Simulation summary

Q: What does r2SCAN meta-GGA give for the (321) surface of A15 Nb3Pt in Pm-3n?
A: The work function is 3.9 eV.

Q: What does r2SCAN meta-GGA give for a (10-11)-oriented surface of Zr3ON in R-3?
A: The work function is 2.8 eV.

Task: estimate the r2SCAN meta-GGA result for a (001)-oriented surface of ThFe2Ge2 in I4/mmm.
Answer: work function 2.8 eV

Q: What does r2SCAN+rVV10 give for a (112)-oriented surface of InSn2Sb in I-42d (2 Sn termination above InSb)?
A: The work function is 4.3 eV.

Q: What does HSEsol give for a film, in (001) orientation, of ZrNb2Mo2 (thickness ≈ 9 Å, indices referred to the ordered cell, W substituted for the outermost Mo)?
A: The work function is 4.7 eV.

Q: What does r2SCAN meta-GGA give for the (100) surface of Ti6Ir7Al16 in Fm-3m (ending in half a plane of Al over Ti4Ir3)?
A: The work function is 4.2 eV.

Q: What does r2SCAN+rVV10 give for a (101)-oriented surface of La3In4Ge in I4/mcm?
A: The work function is 3.6 eV.

Q: What does r2SCAN meta-GGA give for a (100)-oriented surface of Zr3Os in I-42m?
A: The work function is 3.5 eV.

Q: What does r2SCAN meta-GGA give for a (103)-oriented surface of YCo2Ge2 in I4/mmm (Co termination above Ge)?
A: The work function is 4.3 eV.

Q: What does r2SCAN meta-GGA give for a (0001)-oriented surface of MnPd5 in P-62m (MnPd2 termination above 3 Pd)?
A: The work function is 4.8 eV.

Q: What does r2SCAN+D3(BJ)+SOC give for the (110) surface of Ca4YIn5 in P4/mmm (10.7 Å film)?
A: The work function is 3.4 eV.

Q: What does r2SCAN meta-GGA give for the (110) surface of Pr2Ni2Cd in P4/mbm (ending in Ni over Pr2Ni2)?
A: The work function is 3.8 eV.